Computed values

formula	symmetry	case	theory	remark	result
vertical InSe/ZrNI heterostructure of monolayers	-	-	r2SCAN+rVV10 with HSE06 band edges	this method failed a lab check: barrier for holes	valence band discontinuity ΔEv (positive if higher in ZrNI) 1.049 eV
Ruddlesden-Popper Sr3Fe2O6	I4/mmm	at 300 K	r2SCAN+U	-	frequency below which phonons contribute 50% of κL 74 cm^-1; frequency below which phonons contribute 90% of κL 318 cm^-1
cubic Pd(111)/monoclinic MgWO4(010)	-	-	r2SCAN+rVV10	-	shortest nearest-neighbor distance across the interface 2.18 Å; interfacial dipole energy 0.914 eV
cubic Ag(110)/orthorhombic Te2SO7(010), coincidence cell 2	-	-	r2SCAN+rVV10 with HSE06 band edges	this method failed a lab check: a barrier's change between two metals on one substrate	n-type barrier height 0.389 eV; p-type barrier height 4.44 eV
CrBrCl	Cm	-	r2SCAN+U+rVV10	-	calculated min. direct gap 1.62 eV
amorphous Nb–O (28.6 at.% Nb and 71.4 at.% O)	-	substitutional Cl impurity at the O site	HSE06	this method failed its lab check; a learned potential made the glass	σ[ε(+1/0)] over sites, level referenced to the VBM 0.24 eV; σ[ε(0/-1)] over sites, level referenced to the VBM 0.36 eV; σ[ε(+1/-1)] over sites, level referenced to the VBM 0.13 eV
monoclinic Ga2Na4S5	P21/c, #14	-	HSE06	-	atomic volume 22 Å³ per atom
orthorhombic Ba2F5	Ibam, #72	-	r2SCAN	has imaginary modes; without LO-TO splitting	highest phonon wavenumber at q = 0 (without LO–TO splitting) 280 cm^-1
In6N3PAs2	Cm	O substituting for N (site 2 of 3), 1 in 9	HSE06	-	calculated E_gap (HOMO-LUMO) 0.000 eV
orthorhombic CoMn	Imma, #74	(112) surface	r2SCAN	-	surface energy γ 2.2 J m-2
monoclinic SbSe2	C2/m, #12	-	a photovoltaic cell's simulation (drift-diffusion, with HSE06's gap and AMSET on r2SCAN's bands)	-	solar-to-electric conversion efficiency 11.6 %; J–V curve fill factor under solar irradiation 70 %; Isc per watt of incident sunlight 335 mA/W; Voc under sunlight 0.49 V
orthorhombic Sn4CuPtLa2	Amm2, #38	(113) surface, outermost layer Pt, subsurface Sn	r2SCAN	-	work function Φ 3.9 eV